Crystal  Space group  Method  Result  lab value
ZnIn4P4Te  R3m  r²SCAN  shear modulus 19 GPa; Young's modulus 50 GPa  -
cubic Ga16Co15U  Fm-3m  r²SCAN  shear modulus 65 GPa; Young's modulus 173 GPa  -
tetragonal Mg5Sr2Si3  P4mm  r²SCAN  shear modulus 38.3 GPa; Young's modulus 90.7 GPa; Poisson ratio 0.18; density 2.63 g/cm³; hydrostatic bulk modulus 47.9 GPa; universal anisotropy index 0.03  -
tetragonal ZnAg3Sc4  P4/mmm  r²SCAN  shear modulus 39.2 GPa; Young's modulus 102 GPa; Poisson ratio 0.30; density 6.04 g/cm³; hydrostatic bulk modulus 87.3 GPa; universal anisotropy index 0.80  -
hexagonal In3Ag2CuMg3  P-62m  r²SCAN  shear modulus 28.4 GPa; Young's modulus 74.7 GPa; Poisson ratio 0.31; density 6.60 g/cm³; hydrostatic bulk modulus 65.0 GPa; universal anisotropy index 0.52  -
tetragonal ZrSiSe  P4/nmm  r²SCAN  shear modulus 59 GPa; Young's modulus 143 GPa  -
rhombohedral Sb4Se3  R-3m  r2SCAN+rVV10  shear modulus 21.3 GPa; Young's modulus 53.5 GPa; Poisson ratio 0.25; density 6.04 g/cm³; hydrostatic bulk modulus 30.9 GPa; universal anisotropy index 2.8  -
rhombohedral ordered Ba0.8Ca0.2Se  R-3m  r2SCAN+rVV10  shear modulus 24.7 GPa; Young's modulus 62.1 GPa; Poisson ratio 0.26; density 4.82 g/cm³; hydrostatic bulk modulus 42.6 GPa; universal anisotropy index 0.96  -
cubic Be13Pr  Fm-3c  r²SCAN  shear modulus 125 GPa; Young's modulus 273 GPa; Poisson ratio 0.09; density 3.10 g/cm³; hydrostatic bulk modulus 110 GPa; universal anisotropy index 0.00  density 3.076 g/cm³ (X-ray density)
ZnSnTeO6  P-31c  r²SCAN  shear modulus 56.0 GPa; Young's modulus 148 GPa; Poisson ratio 0.32; density 6.45 g/cm³; hydrostatic bulk modulus 131 GPa; universal anisotropy index 1.2  -
orthorhombic PdAg2F5  Immm  r²SCAN  shear modulus 15.8 GPa; Young's modulus 43.9 GPa; Poisson ratio 0.39; density 6.14 g/cm³; hydrostatic bulk modulus 61.1 GPa; universal anisotropy index 5.6  -
orthorhombic Fe4O5  Cmcm  r2SCAN+U  shear modulus 65 GPa; Young's modulus 176 GPa  -
hexagonal Pt3Pd2Ca  P6/mmm  r²SCAN  shear modulus 73.1 GPa; Young's modulus 191 GPa; Poisson ratio 0.31; density 12.9 g/cm³; hydrostatic bulk modulus 165 GPa; universal anisotropy index 0.14  -
orthorhombic NiReTaB2  Imm2  GGA-PBEsol  shear modulus 182 GPa; Young's modulus 461 GPa  -
tetragonal GaHg2AgS4  I-42m  r2SCAN+rVV10  shear modulus 15 GPa; Young's modulus 42 GPa  -
triclinic C6H6CoNO3P  P-1  r2SCAN+rVV10  shear modulus 9.2 GPa; Young's modulus 23.9 GPa; Poisson ratio 0.30; density 2.17 g/cm³; hydrostatic bulk modulus 17.4 GPa; universal anisotropy index 3.2  -